When Al8Fe4Hf (I4/mmm) is calculated with PBEsol+DMFT, the largest persistent d-electron local moment in the paramagnet is 0.875 Bohr magnetons, the largest equal-time local magnetic moment of any d shell is 1.851 Bohr magnetons and the quasi-particle mass in units of the bare band mass is 2.387.
We ran PBEsol+DMFT on RuCo2Ga (Fm-3m) and found that its largest persistent d-electron local moment in the paramagnet is 1.015 Bohr magnetons, its largest equal-time local magnetic moment of any d shell is 1.636 Bohr magnetons and its quasi-particle mass in units of the bare band mass is 2.816.
When As2CaMn2 (P-3m1) (+1% biaxial strain parallel to (0001)) is calculated with PBEsol+DMFT (remark: not the ground state), the largest persistent d-electron local moment in the paramagnet is 4.080 Bohr magnetons and the largest equal-time local magnetic moment of any d shell is 4.157 Bohr magnetons.
We ran PBEsol+DMFT on CoPdAg2In (P3m1) (+2.4% biaxial strain in the (0001) plane, other dimensions held) and found that its largest persistent d-electron local moment in the paramagnet is 1.913 Bohr magnetons and its largest equal-time local magnetic moment of any d shell is 1.980 Bohr magnetons.
We ran PBEsol+DMFT on Se on the I site (site 1 of 2) in Br2I2Nb (Immm) (substitution level 1/16) and found that its largest persistent d-electron local moment in the paramagnet is 0.403 Bohr magnetons and its largest equal-time local magnetic moment of any d shell is 1.671 Bohr magnetons.
We ran PBEsol+DMFT on MgVO2 (C2/m) and found that its largest persistent d-electron local moment in the paramagnet is 2.884 Bohr magnetons and its largest equal-time local magnetic moment of any d shell is 2.963 Bohr magnetons.
We ran PBEsol+DMFT on HfSn2NbS8 (C2/m) and found that its largest persistent d-electron local moment in the paramagnet is 0.300 Bohr magnetons, its largest equal-time local magnetic moment of any d shell is 1.655 Bohr magnetons and its quasi-particle mass in units of the bare band mass is 1.153.
When CoNi12Cu3 (P4/mmm) is calculated with PBEsol+DMFT, the largest persistent d-electron local moment in the paramagnet is 1.295 Bohr magnetons, the largest equal-time local magnetic moment of any d shell is 1.738 Bohr magnetons and the quasi-particle mass in units of the bare band mass is 2.468.